Calculated properties

When InGeO<sub>3</sub> (P-31m) is calculated with GGA-PBEsol, the unit cell volume is 146.4 Å³, the number of formula units Z is 2 and the volume per atom is 14.64 Å³.
We ran r²SCAN on Ba<sub>2</sub>Mg<sub>2</sub>As<sub>2</sub>O (I4/mmm) and found that its unit cell volume is 330.9 Å³ and its number of atoms in the cell is 14.
When LiBS<sub>2</sub> (Fmmm) is calculated with r²SCAN, the unit-cell volume (32 atoms) is 707.2 Å³.
We ran r2SCAN+rVV10 on ThSi<sub>2</sub> (I4<sub>1</sub>/amd) and found that its unit cell volume (12 atoms) is 244.4 Å³.